Simulation summary

TlCo₂Th₂ [P4/mbm, no. 127], (201) facet by r²SCAN (remark: on (201), next to Co and Th) -> energy of NH3's fragments side by side in r2SCAN -1.56 eV